First-principles data

Task: estimate the DFT-PBE result for MnPtTe2 (P-3m1).
Answer: unit-cell volume (Z = 1) 88.48 Å³

Q: What does MACE-MPA-0 (machine-learned potential) give for WTiK2N4 (I-4)?
A: The unit-cell volume is 287.8 Å³, the number of atoms in the cell is 16 and the volume per atom is 17.99 Å³.

Task: estimate the DFT-PBE result for 2H-SiGe.
Answer: unit-cell volume 88.30 Å³ and number of formula units Z 2

Q: What does DFT-PBEsol give for MnIrPt6 (I4/mmm)?
A: The unit-cell volume (Z = 2) is 235.1 Å³ and the volume per atom is 14.69 Å³.

Q: What does PET-OMAD-S+D3(BJ) (machine-learned potential) give for SiGeS2Se2 (P21)?
A: The unit-cell volume is 274.7 Å³ and the number of formula units Z is 2.

Q: What does PET-MAD-S 1.6 (machine-learned potential) give for beta-elemental tin?
A: The unit-cell volume is 110.3 Å³, the number of atoms in the cell is 4 and the volume per atom is 27.58 Å³.

Task: estimate the DFT-r2SCAN result for RuCu2Sr3O9 (P-3m1).
Answer: unit-cell volume 175.1 Å³ and number of formula units Z 1

Task: estimate the DFT-r2SCAN result for lanthanum orthovanadate (P2_1/c).
Answer: unit-cell volume (24 atoms) 334.1 Å³ and volume per atom 13.92 Å³

Q: What does PET-MAD-S 1.6 (machine-learned potential) give for NbZrCN (R3m)?
A: The unit-cell volume (hexagonal axes, Z = 3) is 141.8 Å³.

Task: estimate the DFT-PBEsol result for Ni2YGeAs (Fmm2).
Answer: unit-cell volume (Z = 4) 310.4 Å³

Task: estimate the DFT-r2SCAN result for Fe3CrSi2 (P-3m1).
Answer: unit-cell volume 63.24 Å³ and number of atoms in the cell 6

Task: estimate the DFT (LDA) result for InBi3S6 (R3m).
Answer: unit-cell volume (hexagonal axes) 706.7 Å³, number of atoms in the cell 30 and volume per atom 23.56 Å³

Task: estimate the PET-OMat-S (machine-learned potential) result for Fe5VS8 (Pm).
Answer: unit-cell volume (14 atoms) 221.6 Å³

Q: What does MACE-MPA-0 (machine-learned potential) give for SiCoGe (Pnma)?
A: The unit-cell volume (Z = 4) is 172.3 Å³.

Task: estimate the DFT-r2SCAN result for PtAuInBi (P21/m).
Answer: unit-cell volume (Z = 2) 177.7 Å³ and volume per atom 22.21 Å³

Task: estimate the DFT-r2SCAN result for Ba3TiTc2O9 (P4/mmm).
Answer: unit-cell volume 389.7 Å³ and number of formula units Z 2

Task: estimate the r²SCAN+rVV10 result for trilithium bismuthide (P6_3/mmc).
Answer: unit-cell volume 166.5 Å³ and number of atoms in the cell 8

Task: estimate the r²SCAN+rVV10 result for Tl4CsBrF4 (R-3m).
Answer: unit-cell volume (hexagonal axes) 729.6 Å³, number of formula units Z 3 and volume per atom 24.32 Å³

Task: estimate the r²SCAN+rVV10 result for SrLiAs (P-6m2).
Answer: unit-cell volume 71.58 Å³ and number of formula units Z 1

Task: estimate the AM05 result for B2NP (I-42d).
Answer: unit-cell volume 136.9 Å³ and number of formula units Z 4

Q: What does EAM (force field) give for Cu5Co (P2/m)?
A: The unit-cell volume is 70.27 Å³ and the number of formula units Z is 1.

Q: What does r²SCAN+rVV10 give for chalcopyrite lithium selenoindate?
A: The unit-cell volume is 413.3 Å³, the number of formula units Z is 4 and the volume per atom is 25.83 Å³.

Task: estimate the DFT-PBEsol result for Cu4RuAl5 (P4/mmm).
Answer: unit-cell volume 129.8 Å³, number of atoms in the cell 10 and volume per atom 12.98 Å³

Q: What does PET-OMAD-S (machine-learned potential) give for B2 NiAl (Pm-3m)?
A: The unit-cell volume is 23.47 Å³ and the number of atoms in the cell is 2.

Task: estimate the DFT-r2SCAN result for GaIn3N3Sb (Pmm2).
Answer: unit-cell volume (8 atoms) 142.0 Å³

Task: estimate the DFT-PBEsol result for PtNa2As2 (Cmcm) (remark: doubtful: it relaxed to a cell whose proportions differ from the given one's by over 8%).
Answer: unit-cell volume 427.5 Å³ and number of atoms in the cell 20

Q: What does PET-OMat-S (machine-learned potential) give for ZnPt2Fe (P4/mmm)?
A: The unit-cell volume (Z = 1) is 57.28 Å³.

Task: estimate the rVV10 result for nickelous chloride (P2_1/c) (remark: doubtful: it relaxed to a cell whose proportions differ from the given one's by over 8%).
Answer: unit-cell volume 123.7 Å³, number of atoms in the cell 6 and volume per atom 20.62 Å³

Task: estimate the DFT-PBEsol result for ZrSiO4 (F-43m).
Answer: unit-cell volume 561.3 Å³ and number of formula units Z 4

Task: estimate the r²SCAN+D4 result for ordered Mg0.5Cd0.5Se0.5Te0.25S0.25 (P1).
Answer: unit-cell volume (8 atoms) 222.7 Å³

Q: What does DFT-PBEsol give for BaSe2 (I4/mmm)?
A: The unit-cell volume is 190.9 Å³ and the number of atoms in the cell is 6.

Q: What does HSE12 give for VCr3Cu2S8 (R-3m)?
A: The unit-cell volume (hexagonal axes) is 723.8 Å³ and the number of atoms in the cell is 42.